First-principles data

Pd1 S6 Ta2 (C2/m, no. 12), Ge on the S site (site 3 of 3), 1 in every 18 substituted / r2SCAN+D3(BJ) / lattice constant a 11.80 Å / lattice constant b 3.241 Å / lattice constant c 10.08 Å / mean distance from the doped site to its 3 nearest neighbours 2.558 Å / change in volume per atom 0.514 %